- Ru₂ZrSi₂ in I4/mmm: PBEsol+DMFT coefficient of the T-linear term in the electronic heat capacity 4.250 mJ/(mol K²)
- NbAlCo2 in I-4m2: PBEsol+DMFT coefficient of the T-linear term in the electronic heat capacity 13.496 mJ/(mol K²)
- PdNi2Sn in P4/mmm: PBEsol+DMFT coefficient of the T-linear term in the electronic heat capacity 7.788 mJ/(mol K²)
- CuNiCo (100) in P4/nmm, film thickness 4.9 Å: PBEsol+DMFT coefficient of the T-linear term in the electronic heat capacity 59.97 mJ/(mol K²)
- Cu2CoS3 in Pmmn, -0.5% uniaxial strain along [001]: PBEsol+DMFT coefficient of the T-linear term in the electronic heat capacity 6.840 mJ/(mol K²)
- TiN in P6₃/mmc, at 1.5 GPa: PBEsol+DMFT coefficient of the T-linear term in the electronic heat capacity 2.376 mJ/(mol K²); vs expt.: TiN (B1, Fm-3m) at ambient pressure: Sommerfeld coefficient 3.3 mJ/(mol K²) (low-temperature specific heat)
- Pt₄TiZr₂Si₄ in Immm, uniaxial ε_[010] = +2.4%, ε_⊥ = 0: PBEsol+DMFT coefficient of the T-linear term in the electronic heat capacity 6.03 mJ/(mol K²)
- TiNbAl in P63/mmc: PBEsol+DMFT coefficient of the T-linear term in the electronic heat capacity 3.468 mJ/(mol K²)
- Fe₂As₂SbP in C2/m: PBEsol+DMFT coefficient of the T-linear term in the electronic heat capacity 7.776 mJ/(mol K²)
- Ni₅Ru in Amm2, (010) plane strained biaxially by +3.6%: PBEsol+DMFT coefficient of the T-linear term in the electronic heat capacity 68.88 mJ/(mol K²)
- Cu₃Al₂Co₂ in I4mm: PBEsol+DMFT coefficient of the T-linear term in the electronic heat capacity 42.161 mJ/(mol K²)
- MoTa₂W₆Nb₃ in Immm: PBEsol+DMFT coefficient of the T-linear term in the electronic heat capacity 14.32 mJ/(mol K²)
- Cr3Si in Fm-3m, +1.6% uniaxial strain along [001], other dimensions held: PBEsol+DMFT coefficient of the T-linear term in the electronic heat capacity 17.448 mJ/(mol K²)
- Ti5In4Al in P4/mmm, (101) surface, 8.7 Å film: PBEsol+DMFT coefficient of the T-linear term in the electronic heat capacity 34.14 mJ/(mol K²)
- Al₃AuRu₂ (110) in P4/mmm, film thickness 4.3 Å: PBEsol+DMFT coefficient of the T-linear term in the electronic heat capacity 17.142 mJ/(mol K²)
- YHfPtPd in F-43m: PBEsol+DMFT coefficient of the T-linear term in the electronic heat capacity 7.584 mJ/(mol K²)